ZrHfGeSiO8 (Pmmm) by r²SCAN => conventional cell volume 129.7 Å³, number of atoms in the cell 12, volume per atom 10.81 Å³
NbOF (R3̄m) by r²SCAN => volume of the conventional unit cell (hexagonal axes) 232.0 Å³, number of formula units Z 6
Li₅YO₄ (C2/m) by GGA-PBEsol => conventional cell volume (20 atoms) 221.1 Å³
Pb₂Sb₂S₃Po₂ (P3̄m1) by r²SCAN+rVV10 => unit cell volume 260.3 Å³, number of atoms in the cell 9
Ti₄MoGe₃ (I4/mcm) by r²SCAN => volume of the unit cell 501.8 Å³, number of formula units Z 4
NaAg₃ZrSe₂S₂ (Cmm2) by GAM => cell volume 522.1 Å³, number of formula units Z 2
InAl3Sb4 (Amm2) by PET-OMAD-S (machine-learned potential) => unit cell volume 485.7 Å³, number of atoms in the cell 16, volume per atom 30.36 Å³
PbHfO₂S (P4/mmm) by SevenNet-0 (machine-learned potential) => conventional cell volume 86.90 Å³, number of formula units Z 1